{"formula": "Ba2YTaO6 (barium yttrium tantalate)", "sg": "C2/m, no. 12", "xc": "MACE-MPA-0 (machine-learned potential)", "lowest zone-center optical phonon frequency (negative if imaginary) [cm-1]": 22.37}
{"formula": "Si2STeSe2", "sg": "Cm", "xc": "r2SCAN+D3(BJ)", "lowest zone-center optical phonon frequency (negative if imaginary) [cm-1]": 50.60}
{"formula": "CdRhNiIn", "sg": "F-43m, no. 216", "xc": "HISS", "lowest zone-center optical phonon frequency (negative if imaginary) [cm-1]": 138.3}
{"formula": "CaZr2TeO8", "sg": "Cmmm, no. 65", "xc": "HISS", "lowest zone-center optical phonon frequency (negative if imaginary) [cm-1]": 116.7}
{"formula": "Cd2Mg3S2Te3", "sg": "R3m, no. 160", "case": "+1% equibiaxial strain in (0001)", "xc": "r2SCAN meta-GGA", "lowest zone-center optical phonon frequency (negative if imaginary) [cm-1]": 24.83}
{"formula": "Cu3O", "sg": "P6322, no. 182", "case": "fixed Cu3N cell", "xc": "r2SCAN meta-GGA", "lowest zone-center optical phonon frequency (negative if imaginary) [cm-1]": 71.95}
{"formula": "MgAl2O4 spinel", "sg": "Fd-3m", "case": "-2% biaxial strain in the (110) plane", "xc": "r2SCAN meta-GGA", "lowest zone-center optical phonon frequency (negative if imaginary) [cm-1]": 265.3, "κ_l,avg (300 K) [W/mK]": 43.59, "κ_l,avg (300 K, no isotope scattering) [W/mK]": 44.19, "measured": "unstrained MgAl2O4 (spinel, Fd-3m): thermal conductivity = 0.15 W/(cm K) (single crystal, 298 K)"}
{"formula": "CsErS2", "sg": "R-3m, no. 166", "case": "+2.4% equibiaxial strain in (0001)", "xc": "PET-OMat-S (machine-learned potential)", "lowest zone-center optical phonon frequency (negative if imaginary) [cm-1]": 50.54}
{"formula": "Cu2SnCl6", "sg": "R3, no. 146", "case": "+3% (0001) biaxial strain, out-of-plane dimension fixed", "xc": "HSE06+D3(BJ)", "lowest zone-center optical phonon frequency (negative if imaginary) [cm-1]": 59.91}
{"formula": "Ga4PAs2Sb", "sg": "I-4, no. 82", "case": "[110] axis strained by -3%, remaining dimensions unchanged", "xc": "DFT (PBEsol)", "lowest zone-center optical phonon frequency (negative if imaginary) [cm-1]": 66.32}
{"formula": "ZrNiGe2", "sg": "P4/nmm", "xc": "DFT (PBEsol)", "lowest zone-center optical phonon frequency (negative if imaginary) [cm-1]": 99.59, "300 K lattice-scattering resistivity in the basal plane [uOhm cm]": 21.63, "phonon-limited resistivity along the c axis at room temperature [uOhm cm]": 40.85, "EPC constant λ": 0.317, "mean free path l_e of conduction electrons at room temperature [nm]": 6.050}
{"formula": "YCuS2", "sg": "R-3m, no. 166", "xc": "DFT (PBEsol)", "lowest zone-center optical phonon frequency (negative if imaginary) [cm-1]": 69.55, "direction-averaged optical dielectric constant": 5.984, "long-wavelength index of refraction (isotropic average)": 2.446, "birefringence n_∥ − n_⊥ relative to the optic axis": 0.205}
{"formula": "Lu2S", "sg": "P63mc", "xc": "DFT (PBEsol)", "lowest zone-center optical phonon frequency (negative if imaginary) [cm-1]": 42.52, "300 K lattice-scattering resistivity in the basal plane [uOhm cm]": 120.4, "phonon-limited resistivity along the c axis at room temperature [uOhm cm]": 90.43, "EPC constant λ": 0.533, "mean free path l_e of conduction electrons at room temperature [nm]": 3.332}
{"formula": "Mg3Se2Te", "sg": "Imm2, no. 44", "xc": "DFT (PBEsol)", "lowest zone-center optical phonon frequency (negative if imaginary) [cm-1]": 55.70, "direction-averaged optical dielectric constant": 5.122, "long-wavelength index of refraction (isotropic average)": 2.263}
{"formula": "CS14", "sg": "R-3m, no. 166", "case": "at 1.5 GPa", "xc": "SevenNet-0+D3(BJ) (machine-learned potential)", "lowest zone-center optical phonon frequency (negative if imaginary) [cm-1]": 28.81}
{"formula": "ZrTiSe4", "sg": "P2/m", "case": "+3% biaxial strain in the (100) plane, other dimensions held", "xc": "HSE06+D3(BJ)", "lowest zone-center optical phonon frequency (negative if imaginary) [cm-1]": 54.31}
{"formula": "ZnCd2S2Se", "sg": "P1", "xc": "PET-OMAD-S (machine-learned potential)", "lowest zone-center optical phonon frequency (negative if imaginary) [cm-1]": 20.41}
{"formula": "Cs2MoO2S2", "sg": "C2/c, no. 15", "case": "-2.4% equibiaxial strain in (001)", "xc": "r2SCAN meta-GGA", "lowest zone-center optical phonon frequency (negative if imaginary) [cm-1]": 26.28, "direction-averaged optical dielectric constant": 3.288, "long-wavelength index of refraction (isotropic average)": 1.813}
{"formula": "Ge3Si2", "sg": "R-3m", "case": "+1.5% biaxial strain in the (0001) plane", "xc": "DFT (PBEsol)", "lowest zone-center optical phonon frequency (negative if imaginary) [cm-1]": 51.00}
{"formula": "NaLiIn2Te4", "sg": "I-4", "case": "+4.5% shear strain between [001] and [100]", "xc": "DFT (PBEsol)", "lowest zone-center optical phonon frequency (negative if imaginary) [cm-1]": 31.00, "direction-averaged optical dielectric constant": 6.849, "long-wavelength index of refraction (isotropic average)": 2.617}
{"formula": "Al2ZrO5", "sg": "Cmcm, no. 63", "case": "+1% equibiaxial strain in (001)", "xc": "r2SCAN meta-GGA", "lowest zone-center optical phonon frequency (negative if imaginary) [cm-1]": 27.09, "direction-averaged optical dielectric constant": 3.446, "long-wavelength index of refraction (isotropic average)": 1.856}
{"formula": "Fe6SnGe", "sg": "P4/mmm, no. 123", "xc": "MACE-MPA-0 (machine-learned potential)", "lowest zone-center optical phonon frequency (negative if imaginary) [cm-1]": 110.5}
{"formula": "WSeTe", "sg": "C2/m, no. 12", "case": "-2% equibiaxial strain in (100)", "xc": "rVV10", "lowest zone-center optical phonon frequency (negative if imaginary) [cm-1]": 95.06}
{"formula": "CuBTeSe", "sg": "Cc, no. 9", "xc": "r2SCAN meta-GGA", "lowest zone-center optical phonon frequency (negative if imaginary) [cm-1]": 74.77, "direction-averaged optical dielectric constant": 10.16, "long-wavelength index of refraction (isotropic average)": 3.187}